Computed values

| Crystal | Symmetry | System | Method | Remark | Highest-frequency Γ mode without LO–TO splitting [cm-1] |
|---|---|---|---|---|---|
| BaSr$_{3}$Ti$_{4}$O$_{12}$ | I4mm, tetragonal | - | r²SCAN | has imaginary modes; without LO-TO splitting | 792 |
| Mg$_{2}$Sc$_{2}$MoWO$_{8}$ | C2/m, monoclinic | - | PET-OMat-S (machine-learned potential) | not the ground state; doubtful: it relaxed to a cell whose proportions differ from the given one's by over 8%; without LO-TO splitting | 584 |
| Mo$_{7}$Co | R$\bar{3}$m, rhombohedral | - | SevenNet-0 (machine-learned potential) | not the ground state; without LO-TO splitting | 194 |
| Sc$_{2}$Au$_{4}$ZnGa | P4/mmm, tetragonal | - | MACE-MPA-0 (machine-learned potential) | without LO-TO splitting | 187 |
| CaTeO$_{4}$ (calcium tellurate) | I4$_{1}$/a, tetragonal | - | SevenNet-l3i5 (machine-learned potential) | without LO-TO splitting | 719 |
| NaMoTl$_{2}$F$_{6}$ | Fm$\bar{3}$m, cubic | - | HSE06 | without LO-TO splitting | 526 |
| HgO (mercuric oxide) | R3m, rhombohedral | at the lattice parameters of CdO | r²SCAN | without LO-TO splitting | 396 |
| SrRu$_{2}$GeAs | I4mm, tetragonal | - | PET-OMat-S (machine-learned potential) | without LO-TO splitting | 269 |
| AgMnSe$_{2}$ | I$\bar{4}$2d, tetragonal | - | MACE-MPA-0 (machine-learned potential) | not the ground state; without LO-TO splitting | 209 |
| CrMn$_{2}$Ni | Fm$\bar{3}$m, cubic | - | MACE-MPA-0 (machine-learned potential) | without LO-TO splitting | 230 |
| Sr$_{2}$PtH$_{4}$ | I4/mmm, tetragonal | -2% (001) biaxial strain | vdW-DF3-opt1 | without LO-TO splitting | 1983 |
| PdVO$_{4}$ | I4$_{1}$md, tetragonal | - | r2SCAN+U | without LO-TO splitting | 743 |